DFT results

According to rVV10, HfMo2Se2Te4 in P3m1 has a volume of the unit cell (9 atoms) of 241.8 Å³. At the r²SCAN level, Ca<sub>2</sub>AsI in R-3m, No. 166 shows a volume of the unit cell (hexagonal axes) of 372.2 Å³ and a number of atoms in the cell of 12. At the GGA-PBEsol level, the calcium silver indium selenide Ca<sub>2</sub>AgInSe<sub>4</sub> in I-42m, No. 121 shows a volume of the unit cell of 492.8 Å³ and a number of formula units Z of 2. According to PBE0, the scandium indium aluminum nitride Sc<sub>3</sub>InAlN<sub>5</sub> in Imm2, No. 44 has a volume of the unit cell (20 atoms) of 219.5 Å³ and a volume per atom of 10.98 Å³.